DFT results

Sc₂TiInO₆ in R3, at a pressure of 2 GPa; LAK; net spin moment 0.10 μB per atom
Sr₂Ca₃Mg₄ in P3̄m1; DFT-r2SCAN; reflectivity for light of wavelength 450 nm 57 %; reflectivity for light of wavelength 550 nm 62 %; reflectivity for light of wavelength 633 nm 65 %; reflectivity for light of wavelength 650 nm 66 %
KSnFI₂ in P2₁/m, 2D form, 1L; r²SCAN+D3(BJ); electron effective mass 0.39 mₑ
Sc₃CoAu₂ in P4/mmm; DFT-PBEsol; formation energy -0.66 eV atom⁻¹
Sc₂PtAu₆ in C2/m; DFT-r2SCAN; maximum ρλ over the transport axes 19.2 ×10⁻¹⁶ Ω m²
KBrF2 in P63/mmc, on the lattice of RbBrF2; DFT-r2SCAN; theoretical energy band gap 3.29 eV
KZnBe₃F₉ in P6̄c2, 300 K; DFT-r2SCAN; frequency at 50% cumulative lattice thermal conductivity for 100 nm grains 55 cm-1; frequency at 90% cumulative lattice thermal conductivity for 100 nm grains 296 cm-1
Pd₃Pt₃Ge₈ in P2/m, P2/m ordered phase, 100% dissimilar pairs; DFT-PBEsol; volume 17.3 Å^3/atom